First-principles data

crystal	space group	method	result
RbBaP	F-43m	r2SCAN meta-GGA	cell volume (12 atoms) 471.9 Å³
rhombohedral MgScAlO<sub>4</sub>	R3m	r2SCAN meta-GGA	cell volume (hexagonal axes) 225.8 Å³; number of atoms in the cell 21
orthorhombic CaMgAg<sub>4</sub>	Cmmm	r2SCAN meta-GGA	cell volume (Z = 2) 251.3 Å³
trigonal Ba<sub>2</sub>LaSnTe<sub>2</sub>	P-3m1	r2SCAN meta-GGA	cell volume (6 atoms) 245.2 Å³
trigonal Zr<sub>3</sub>SSe<sub>3</sub>Te<sub>2</sub>	P3m1	rev-vdW-DF2	cell volume 240.3 Å³; number of atoms in the cell 9; volume per atom 26.70 Å³
monoclinic TiTaO<sub>4</sub>	P2/c	GGA-PBEsol	cell volume 132.2 Å³; number of formula units Z 2
orthorhombic Mn<sub>2</sub>Si<sub>3</sub>O<sub>8</sub>	P222<sub>1</sub>	r2SCAN meta-GGA	cell volume (78 atoms) 1078 Å³
tetragonal Mg<sub>2</sub>LiInS<sub>4</sub>	I-42m	r2SCAN meta-GGA	cell volume (16 atoms) 364.5 Å³; volume per atom 22.78 Å³
orthorhombic MgHf<sub>5</sub>Ir<sub>6</sub>	Immm	PET-OMat-S (machine-learned potential)	cell volume (24 atoms) 413.2 Å³
monoclinic Cs<sub>3</sub>LaSc<sub>2</sub>S<sub>6</sub>	Cm	HSE06 hybrid DFT	cell volume (Z = 2) 675.4 Å³
Heusler ZrCu<sub>2</sub>In	-	r2SCAN meta-GGA	cell volume 260.3 Å³; number of formula units Z 4; volume per atom 16.27 Å³
trigonal CoNi<sub>2</sub>Si<sub>6</sub>	P-3m1	GGA-PBE	cell volume 118.3 Å³; number of atoms in the cell 9